First-principles data

## Cm2Ti2O5S2 (I4/mmm)
r²SCAN results
conduction-band effective mass: 0.94 m_e

## SnPtTe4 (P2/m)
r2SCAN+rVV10 results
avg. Bader charge (Pt): -0.39 e
avg. Bader charge (Sn): 0.81 e
avg. Bader charge (Te): -0.10 e

## TlNaSe2 (R-3m)
r²SCAN results
conduction-band effective mass: 0.33 m_e

## CaAgSb (P-62m)
r²SCAN results
volume-normalised absorption cross-section of a small spherical particle in water over 400–700 nm: 8.2 μm²/μm³
volume-normalised absorption cross-section of a small spherical particle in water over 700–1350 nm: 1.2 μm²/μm³

## PdNi2Co15 (P-62m)
r²SCAN results
largest atomic magnetic moment: 1.96 μ_B
abs(P(EF)): 67 %
lowest energy among non-FM spin configurations, referenced to FM: 94 meV per magnetic atom

## PdPrSi (P21/c)
r²SCAN results
modulus of elasticity in shear: 43.3 GPa
elastic modulus: 114 GPa
Poisson's ratio: 0.31
calculated density: 7.23 g/cm³
bulk modulus: 102 GPa
universal anisotropic index: 0.20

## TaWS4 (Amm2)
r2SCAN+rVV10 results
5d orbital population per Ta atom (occupied states): 3.9
5d orbital population per W atom (occupied states): 4.9
normalized first moment of the occupied W 5d projected density of states about EF: -3.21 eV
3p orbital population per S atom (occupied states): 4.4
normalized first moment of the occupied S 3p projected density of states about EF: -3.36 eV

## ditantalum pentoxide (C2/c)
HSE06 results
computed energy band gap: 3.9 eV
measured: Ta2O5 (phase not stated): band gap 3.9 eV

## MAX-phase Ti2AlN(0001)/orthorhombic KAs(010) stack
r2SCAN+rVV10 results
shortest nearest-neighbour distance across the interface: 2.46 Å
interface dipole potential step ΔV: 2.83 eV

## Ga2CuLu (Cmcm)
r²SCAN results
shortest Cu–Ga bond length: 2.56 Å
shortest Lu–Cu bond length: 2.86 Å

## Na2Ir(OH)6 (P-1)
r2SCAN+rVV10 and HSE06 results
remark: has imaginary modes
clamped-ion dielectric permittivity ε(∞): 2.92
optical index n: 1.71
birefringence: 0.104
reflectivity below the band gap: 0.069
clamped-ion polarisability: 12.4 Å³ per formula unit
ωLO,max: 3745 1/cm

## K2SbCl3F2 (P212121)
r²SCAN results
modulus of elasticity in shear: 8.0 GPa
elastic modulus: 20.7 GPa
Poisson's ratio: 0.30
calculated density: 2.86 g/cm³
bulk modulus: 16.9 GPa
universal anisotropic index: 0.50

## BiPd6Sc (P4/mmm)
r²SCAN results
interband imaginary permittivity ε″ at 0.5 eV: 40
interband imaginary permittivity ε″ at 0.75 eV: 36
interband imaginary permittivity ε″ at 1 eV: 41
interband imaginary permittivity ε″ at 1.25 eV: 31
interband imaginary permittivity ε″ at 1.5 eV: 32
interband imaginary permittivity ε″ at 2 eV: 28

## Zn2Rb2AsP (P-6m2), vacancy on the As sublattice (V_{As})
r2SCAN+rVV10 with HSE06 band edges results
unpaired electron number in the q = +1 state: 0.00
unpaired electron number in the q = 0 state: 1
unpaired electron number in the q = -1 state: 2

## Sn6V6Gd (P6/mmm), 155Gd Mössbauer spectrum
r²SCAN results
Gd IS (vs. SmPd3 source): 0.55 mm/s
nuclear quadrupole coupling constant of gadolinium: 1.13 mm/s
Vzz(Gd): 2.57 ×10²¹ V/m²
EFG asymmetry parameter η at the Gd site: 0.12

## trigonal ZrTe2(0001)/TaN(10-11) (P-6m2) stack, fit 2
r2SCAN+rVV10 results
ideal work of separation: 1.90 J m-2
shortest nearest-neighbour distance across the interface: 2.75 Å
Φ(ZrTe2) − Φ(TaN): 0.710 eV

## Cu6TiNbS8 (P-4m2)
r²SCAN results
unsigned quadrupole coupling constant (QCC) of Nb: 1.81 MHz
max. NQR freq. (Nb): 0.301 MHz

## Si2ON2 (Cmc21)
r²SCAN results
Si-projected mean phonon frequency: 563 1/cm
O-projected mean phonon frequency: 521 1/cm
N-projected mean phonon frequency: 700 1/cm

## InAlGa2Cu4Pd4Sc4 (I-42m)
PET-OMAD-S (machine-learned potential) results
bulk modulus K: 117 GPa

## ordered BaTe0.5Se0.5 (R-3m)
r2SCAN+rVV10 results
5p orbital population per Ba atom (occupied states): 6.0
VBM-referenced center of mass of the occupied Ba 5p partial DOS: -12.39 eV
5s orbital population per Te atom (occupied states): 1.9
VBM-referenced center of mass of the occupied Te 5s partial DOS: -9.15 eV
5p orbital population per Te atom (occupied states): 5.4
VBM-referenced center of mass of the occupied Te 5p partial DOS: -0.84 eV

## La2Pt4GeAs3 (P-4m2)
r²SCAN results
Vzz(La): 1.69 ×10²¹ V/m²
EFG asymmetry parameter η at the La site: 0.57
unsigned quadrupole coupling constant (QCC) of La: 8.40 MHz
max. NQR freq. (La): 1.74 MHz
Vzz(Ge): -7.70 ×10²¹ V/m²
EFG asymmetry parameter η at the Ge site: 0.00

## a-TiO2/InAlAs2
r2SCAN with hybrid band edges results
remark: a learned potential made the glass; this method failed its lab check
ΔEv (barrier for holes): 2.976 eV

## BiIr2Ti2As (Pm), Te at the As position (Te_{As}), site multiplicity 1, Wyckoff letter b, coordinates 0.62, 0.5, 0.39
HSE06 results
remark: further charges may be stable
ε(+/0) − Ev: 1.07 eV
Ec − ε(+/0): 0.17 eV

## AlAcO3 (Pm-3m)
r²SCAN results
ΔHf: -3.6 eV per atom